DFT results

According to rev-vdW-DF2, ZrSi4C3Ge2 [R3m] has a conventional cell volume (hexagonal axes, 30 atoms) of 432.8 Å³.
According to PET-OMat-S (machine-learned potential), monoclinic W2Ta4CN5 [Pm] has a cell volume V of 136.8 Å³ and a number of formula units Z of 1.
At the DFT (r2SCAN) level, orthorhombic Ru2YB2 [Fddd] shows a cell volume of 570.4 Å³, a number of formula units Z of 8 and a volume per atom of 14.26 Å³.
At the DFT (PBEsol) level, cubic ordered Al0.75Ga0.25N [P-43m] shows a unit cell volume of 85.57 Å³, a number of atoms in the cell of 8 and a volume per atom of 10.70 Å³.
According to rev-vdW-DF2, tetragonal PbTiO3 [P4mm] has a unit cell volume of 63.64 Å³ and a number of formula units Z of 1.
At the PET-OMAD-S (machine-learned potential) level, tetragonal ordered In0.5Al0.5Sn [P4/mmm] (remark: doubtful: it relaxed to a cell whose proportions differ from the given one's by over 8%) shows a unit-cell volume (4 atoms) of 95.22 Å³ and a volume per atom of 23.81 Å³.
At the DFT (r2SCAN) level, rhombohedral SnZn3Y4 [R-3m] shows a volume of the conventional unit cell (hexagonal axes) of 567.6 Å³, a number of atoms in the cell of 24 and a volume per atom of 23.65 Å³.
According to DFT (LDA), orthorhombic ZnCu2SiSe2Te2 [Fmm2] has a unit cell volume of 725.0 Å³ and a number of formula units Z of 4.
According to DFT (r2SCAN), Mg5CdS3Se3 [Pmm2] has a unit-cell volume (12 atoms) of 234.8 Å³.
At the hybrid DFT (HSE06) level, ZrSi2O6 [C2/c] shows a cell volume of 463.5 Å³ and a number of atoms in the cell of 36.
At the r²SCAN+rVV10 level, monoclinic Be2KBr3Cl2 [C2] shows a unit cell volume of 403.2 Å³ and a number of atoms in the cell of 16.
According to DFT (PBEsol), rhombohedral BaLi2Na2P2 [R-3m] has a volume of the unit cell (hexagonal axes, Z = 3) of 458.5 Å³ and a volume per atom of 21.83 Å³.
At the DFT (PBE) level, TiCoNiSi6 [I4mm] shows a cell volume of 256.8 Å³, a number of formula units Z of 2 and a volume per atom of 14.27 Å³.
According to DFT (r2SCAN), Ga2SnBi2 [I4/mmm] has a conventional cell volume (10 atoms) of 262.3 Å³.
According to vdW-DF-cx, rhombohedral TaV4 [R-3m] has a unit cell volume (hexagonal axes) of 212.2 Å³ and a number of formula units Z of 3.
At the PBE+D3(BJ) level, orthorhombic Hg3AuO2 [Pmma] shows a unit cell volume of 225.8 Å³, a number of formula units Z of 2 and a volume per atom of 18.81 Å³.
At the r²SCAN+rVV10 level, PuS3 [P21/m] shows a volume of the unit cell (8 atoms) of 187.9 Å³.
At the PET-OMat-S (machine-learned potential) level, cubic BiZrBaNaO6 [F-43m] shows a cell volume of 598.7 Å³ and a number of atoms in the cell of 40.
According to r²SCAN+U, Cr2CoO4 spinel has a cell volume (Z = 8) of 582.4 Å³.
At the SevenNet-l3i5 (machine-learned potential) level, Mn5Fe [P1] shows a volume of the unit cell of 63.83 Å³, a number of formula units Z of 1 and a volume per atom of 10.64 Å³.
At the DFT (PBEsol) level, orthorhombic Cu3FeSc4 [Pmmm] shows a unit cell volume (8 atoms) of 128.3 Å³ and a volume per atom of 16.04 Å³.
According to r²SCAN+D4, monoclinic GaTeI [P21/c] has a volume of the conventional unit cell (Z = 4) of 427.8 Å³.
According to DFT (r2SCAN), cubic AlPtSb [F-43m] has a volume of the conventional unit cell of 239.9 Å³ and a number of formula units Z of 4.
According to DFT (r2SCAN), tetragonal Al47AgSc16 [I4/mmm] has a conventional cell volume (Z = 2) of 2189 Å³.